LaNb2Ga4 (I4/mmm, #139) / DFT (r2SCAN) / conventional cell volume 264.9 Å³ / number of atoms in the cell 14
MgPtAl5 (P4/mmm, #123) / MACE-MPA-0 (machine-learned potential) / unit cell volume 122.3 Å³ / number of formula units Z 1
Ti4Co16CuNi3 (P-43m, #215) / EAM (force field) / unit-cell volume 299.9 Å³ / number of atoms in the cell 24
Sr6Ti5O14(O2)2 (P21/c) / r2SCAN+U / unit cell volume (58 atoms) 709.9 Å³ / volume per atom 12.24 Å³
BaBiCuF7 (P-1, #2) / DFT (r2SCAN) / volume of the conventional unit cell 299.0 Å³ / number of atoms in the cell 20
simple cubic tin / SCAN / unit cell volume 28.37 Å³ / number of atoms in the cell 1
Pt3Cd (P4/mmm, #123) / DFT (LDA) / unit-cell volume (4 atoms) 61.65 Å³
CsBaCa2SiAs (P4/nmm) / DFT (r2SCAN) / cell volume V (12 atoms) 425.5 Å³
WGaF6 (F-43m, #216) / SOGGA / unit-cell volume (Z = 4) 558.8 Å³ / volume per atom 17.46 Å³
θ-Al2Cu (I4/mcm, #140) / EAM (force field) / conventional cell volume 176.6 Å³ / number of formula units Z 4
Mg3Co4Si4 (I-43m, #217) / DFT (r2SCAN) / unit-cell volume 319.8 Å³ / number of formula units Z 2
ZnCd3Zr4Bi4 (I4mm, #107) / hybrid DFT (HSE06) / volume of the unit cell 588.8 Å³ / number of formula units Z 2